DFT results

At the r²SCAN level, Yb5Pd2 [C2/c] shows a bulk modulus of 41 GPa.
At the EAM (force field) level, PdTa [P4/nmm] (uniaxial [100] strain of -1.6%) (remark: without LO-TO splitting) shows a highest zone-center phonon frequency of 165 cm-1.
According to r²SCAN+rVV10, Ta3Ru [P21/m] (remark: doubtful: it includes the strain energy of another functional's geometry) has a formation energy of -0.2 eV/atom.
According to GGA-PBEsol, ScInAu2Se3S [P1] has a lowest optical phonon at the zone centre (negative if imaginary) of 39.14 cm⁻¹.
At the r²SCAN+rVV10 shifted to the HSE06 gap level, KO8 [P1] shows a refractive index at long wavelengths of 2.36, an electronic permittivity of 5.55, a birefringence at long wavelengths of 0.876, a birefringence at 589 nm of 1.036 and an onset of direct absorption at 1 per μm of 0.80 eV.
At the GGA-PBEsol level, TiCdTeO6 [P312] (remark: doubtful) shows a hole mass (harmonic mean over directions) of 1.942 m_e.
At the the study of adsorption in HSE06+D4 (starting from r²SCAN+rVV10's structures) level, the (101) SnInCuS4 thiospinel surface [Imma] shows an adsorption energy of H by HSE06+D4 of -1.33 eV.
According to r²SCAN, Bi2MnTiBaO [Pmmm] (remark: doubtful: two programs disagree under PBEsol) has a lattice constant b of 4.460 Å.
According to r²SCAN and r²SCAN+rVV10, La2SrTe4 [I-42d] (remark: signs depend on the cell's orientation) has an electrons' part of the Pockels coefficient (r41) of -0.60 pm/V and an electrons' part of the Pockels coefficient (r63) of -0.59 pm/V.
According to r²SCAN, GaVMn2 [Fm-3m] has a density of 6.88 g/cm³, an energy above competing phases of -43 meV/atom, a cohesive energy of 3.79 eV/atom and a states at Fermi level of 0.50 per eV per atom.
At the PET-OMat-S (machine-learned potential) level, MoTlOF2 [Imma] (Imma order) (remark: doubtful: it relaxed to a cell whose proportions differ from the given one's by over 8%) shows a volume of 16 Å³/atom.
At the r²SCAN level, PdCoLa3 [P21/c] shows a quadrupole coupling size (Pd) of 167 MHz and a highest NQR line (Pd) of 44.6 MHz.
According to HSE, NpPbRb2S4 [P2/m] has a calculated band gap of 1.8 eV.
At the r²SCAN+rVV10 level, CrSb2S6 [C2/m] shows a rms displacement at 298 K (Cr, a) of 0.092 Å, a rms displacement at 298 K (Cr, b) of 0.076 Å, a rms displacement at 298 K (Cr, c) of 0.091 Å, a rms displacement at 298 K (Sb, a) of 0.103 Å, a rms displacement at 298 K (Sb, b) of 0.080 Å and a rms displacement at 298 K (Sb, c) of 0.105 Å.
According to r²SCAN+U, CrSnVO6 [P42nm] (at 600 K) has a median free path (heat carriers) of 11 nm, a median speed (heat carriers) of 3.8 km/s and a median lifetime (heat carriers) of 2.4 ps.
According to r²SCAN+rVV10, Bi2Ge2Te5 [P-3m1] has an exfoliation energy of 19.0 meV/Å², an exfoliation energy of 33 meV/atom and a layer ionisation energy of 5.23 eV.
According to r²SCAN, CaP3 [P-1] has a rms displacement along one axis at 298 K (Ca) of 0.105 Å and a rms displacement along one axis at 298 K (P) of 0.091 Å.
According to r²SCAN, SrYGaTe4 [P4122] has a volume of 35 Å³/atom.
According to r²SCAN with HSE06 band edges, a scandium-on-aluminum antisite (Sc(Al)) in Al4Sc2Ba6O15 [P2/c] (on the 4g position, fractional coordinates 0.25, 0.25, 0.05) (remark: further charges may be stable) has a unpaired electrons (charge 0) of 0.00, a unpaired electrons (charge -1) of 1 and a unpaired electrons (charge -2) of 0.00.
According to r²SCAN+rVV10 and r²SCAN, ordered CdSnSb0.5P1.5 [C2] (remark: signs depend on the cell's orientation) has a piezoelectric stress coefficient (e14) of 0.04 C/m², a piezoelectric stress coefficient (e16) of 0.03 C/m², a piezoelectric stress coefficient (e21) of 0.06 C/m², a piezoelectric stress coefficient (e22) of 0.05 C/m², a piezoelectric stress coefficient (e23) of -0.07 C/m² and a piezoelectric stress coefficient (e25) of -0.02 C/m².
At the HSE12s level, Al2NbSr3O9 [P-3m1] shows an elastic constant C33 of 353.0 GPa, an elastic constant C44 of 99.53 GPa and a Poisson's ratio (Hill average) of 0.274.
According to r²SCAN+rVV10, CdCs2GeS4 [Fddd] has a field gradient Vzz (Cs) of 9.98 ×10²¹ V/m², a field gradient's asymmetry (Cs) of 0.40, a quadrupole coupling size (Cs) of 0.828 MHz, a highest NQR line (Cs) of 0.175 MHz, a field gradient Vzz (Cd) of -5.82 ×10²¹ V/m² and a field gradient's asymmetry (Cd) of 0.22.
At the r²SCAN level, ZnNi2Si [P4/mmm] shows a mean Bader basin volume (Ni) of 11.7 Å³, a mean Bader basin volume (Zn) of 11.8 Å³ and a mean Bader basin volume (Si) of 9.8 Å³.
According to r²SCAN+U, Ba2CoInO5 [P21] has an elastic constant (C46) of -1.4 GPa.